DFT results

| crystal | symmetry | system | functional | remark | result |
|---|---|---|---|---|---|
| MgMn6GaGe5 | Cm | - | r²SCAN | - | bulk modulus 78 GPa |
| La2AcPuO8 | P2/m | - | r²SCAN shifted to the HSE06 gap | - | refractive index at long wavelengths 2.32; electronic permittivity 5.38; refractive index at 589 nm 2.54; birefringence at long wavelengths 0.232; birefringence at 589 nm 0.278; onset of direct absorption at 1 per μm 2.41 eV |
| Y2RhSi2 | P4/mbm | - | GGA-PBEsol | doubtful: the cell is unstable against strain in DFT | elastic constant C11 -71.97 GPa; elastic constant C12 359.4 GPa; elastic constant C13 78.52 GPa; elastic constant C33 213.1 GPa; elastic constant C44 85.94 GPa |
| RbLiU2Se5 | I4/mcm | - | r²SCAN+rVV10 | - | effective density of valence states at 300 K 7e+19 per cm³; distance to the next valence band of its spin 0.00 eV; distance to the valence top of the other spin 0.24 eV |
| Gd(SO3)F | P21/m | - | r²SCAN | - | volume 16.8 Å³ per atom |
| CsAg2TiCl8 | P-1 | - | r²SCAN+rVV10 | - | distance to the next valence band of its spin 0.19 eV |
| Fe5Co | Cmmm | (110) slab, outermost layer a half layer of Fe, subsurface Fe, Fe and Co | r²SCAN | - | moment within spheres of topmost atoms (Fe) 3.12 μB; moment within spheres of topmost atoms (Co) 1.94 μB |
| AuCu2GaS4 | I-42m | chlorine incorporated on the sulfur sublattice, 1/16 substitution | GGA-PBEsol | - | density of states within about 0.4 eV of the Fermi level 0.532 states/eV per atom |
| m-zirconia | - | complex of an oxygen-site vacancy and magnesium incorporated on the zirconium sublattice | r²SCAN | - | binding energy (positive if they attract) (Mg_Zr(-2) + v_O(+2) → Mg_Zr–v_O(0)) 1.55 eV; binding energy (positive if they attract) (Mg_Zr(-2) + v_O(+1) → Mg_Zr–v_O(-1)) 0.87 eV; binding energy (positive if they attract) (Mg_Zr(-2) + v_O(0) → Mg_Zr–v_O(-2)) 0.04 eV |
| strontium orthostannate (Sr2SnO4) | Cmce | self-trapped hole polaron | r²SCAN | - | trapping energy 0.72 eV; level above valence band 2.08 eV; distortion energy 1.36 eV; hopping barrier 0.19 eV |
| SrGeP2O8 | C2/m | +1% uniaxial strain along [010], other dimensions held | MACE-MPA-0+D3(BJ) (machine-learned potential) | - | energy relative to the unstrained cell 0.969 meV/atom; uniaxial stress, positive in tension 2.473 GPa |
| Sr2Ru3O8 | C2/m | - | r²SCAN | - | shear modulus 30.5 GPa; Young's modulus 84.7 GPa; Poisson ratio 0.39; density 5.60 g/cm³; hydrostatic bulk modulus 124 GPa; universal anisotropy index 4.6 |